Simulation summary

Cu6Fe2S12Sn3Zn [No. 82] / DFT (r2SCAN) / formation enthalpy -0.51 eV/atom
Li2MnScSe4 [No. 10] / PET-OMat-S (machine-learned potential) / formation enthalpy -1.16 eV/atom
BaYNiO4 [P212121] / r2SCAN+U / formation enthalpy -2.59 eV/atom
ClFe24K6LiS26 [No. 25] / DFT (r2SCAN) / formation enthalpy -0.81 eV/atom
Ni4RuZr [No. 216] / DFT (r2SCAN) / formation enthalpy -0.24 eV/atom
C6H9InF3NO [No. 14] / optPBE-vdW / formation enthalpy -0.67 eV/atom
In3SbTe2 [No. 15] / DFT (r2SCAN) / formation enthalpy -0.31 eV/atom
CaNiAl2 [Cmcm] / DFT (r2SCAN) / formation enthalpy -0.50 eV/atom
Ca4PbPo5 [I4/mmm] / r2SCAN+rVV10 / formation enthalpy -1.36 eV/atom
BaS3Te [No. 62] / r2SCAN+rVV10 / formation enthalpy -1.09 eV/atom
Ca5S11Sn3 [No. 2] / r2SCAN+rVV10 / formation enthalpy -1.47 eV/atom
BeMgS6Zn4 [No. 8] / revTPSS (remark: doubtful: it includes the strain energy of another functional's geometry) / formation enthalpy -0.90 eV/atom
CrO8S2Tl [No. 12] / r2SCAN+U / formation enthalpy -1.73 eV/atom
GaPdRhTi [No. 216] / DFT (r2SCAN) / formation enthalpy -0.76 eV/atom
Ba3MgO9Ta2 [No. 164] / r2SCAN+rVV10 / formation enthalpy -3.38 eV/atom
Co4HfP2 [No. 136] / DFT (r2SCAN) / formation enthalpy -0.65 eV/atom
Ge3SiTaZr [No. 25], 1 + 1 superlattice / DFT (r2SCAN) / formation enthalpy -0.24 eV/atom
Cr4LiNiSe8 [No. 216] / DFT (r2SCAN) / formation enthalpy -0.81 eV/atom
Ca2LaSb2 [No. 164] / r2SCAN+rVV10 / formation enthalpy -1.17 eV/atom
GeTc6V [No. 187] / DFT (r2SCAN) / formation enthalpy 0.03 eV/atom
CdP4 [No. 14] / HSEsol / formation enthalpy -0.12 eV/atom
(In0.375Gd0.625)2O3 [No. 206], random solid solution / DFT (r2SCAN) / formation enthalpy -2.97 eV/atom
rock-salt NV [No. 225] / DFT (r2SCAN) / formation enthalpy -1.19 eV/atom [lab value: formation enthalpy -218 kJ/mol (face centred cubic)]
ErFeZn2 [P-3m1] / DFT (r2SCAN) / formation enthalpy -0.29 eV/atom